DFT results

NaLi3Ti4B12 (space group R-3m) by r²SCAN => volume 10.4 Å³/atom
Rb2Y2SnO6 (space group C2/m) by r²SCAN => energy above hull 54 meV/atom, cohesive energy 5.40 eV/atom, density 4.80 g/cm³, formation energy with spin-orbit coupling -2.662 eV/atom
CsCuS (space group Cmcm) by GGA-PBEsol => volume 36.1 Å³/atom
CaGaSn(10-10) (space group P6_3/mmc), terminated by 0.5 Ca (out of 2 Ca), with Ga (out of GaSn), Sn (out of GaSn), 1.5 Ca (out of 2 Ca) and GaSn beneath by r²SCAN => surface energy 0.93 J/m2
Cs2NaTaSe4 (space group Fddd) by r²SCAN+rVV10 => electrons per atom (filled shells, Cs 5p) 6.0, band centre from the valence band top (filled shells, Cs 5p) -7.73 eV, electrons per atom (filled shells, Ta 5d) 3.7, electrons per atom (filled shells, Se 4p) 4.8, band centre from the valence band top (filled shells, Se 4p) -1.34 eV
Mn2CoAl (space group Fm-3m) by r²SCAN => shear modulus 79 GPa, Young's modulus 196 GPa
Ca2As(001) (space group I4/mmm), Ca-terminated, with As beneath by r²SCAN+rVV10 => tensile surface stress averaged over directions 1.2 N/m
Ga2SnO4 (space group Ama2) by r²SCAN => vibrational free energy (50 K) 63 meV/atom, vibrational free energy (100 K) 61 meV/atom, vibrational free energy (200 K) 49 meV/atom, vibrational free energy (298 K) 29 meV/atom, vibrational free energy (600 K) -68 meV/atom, vibrational free energy (1000 K) -252 meV/atom